Simulation summary

cubic SrF₂ (Fm3̄m) / diffusion Monte Carlo on cohesion (with LDA's fixed nodes) / cohesive energy by diffusion Monte Carlo: 5.44 eV per atom [observed: cohesive energy 368.3 kcal/mol]
LiHC2O2 (P-1) / diffusion Monte Carlo on cohesion (with LDA's fixed nodes) / cohesive energy by diffusion Monte Carlo: 5.26 eV per atom
BaMg2O3 (Cmc21) / diffusion Monte Carlo on cohesion (with LDA's fixed nodes) / cohesive energy by diffusion Monte Carlo: 5.04 eV per atom